BaBe(CN2)2 in Pnma, orthorhombic / HSE06, on the structure from r2SCAN+rVV10 / electronic permittivity in HSE06 3.32
ScSbTe3 in R3m / HSE06, on the structure from r2SCAN+rVV10 / electronic permittivity in HSE06 16.35
YInTe2 in R-3m / HSE06, on the structure from r2SCAN+rVV10 / electronic permittivity in HSE06 9.99